First-principles data

KTaWO6 (space group Ima2) by DD-r²SCANH with spin-orbit coupling → calculated VBM–CBM gap 5.68 eV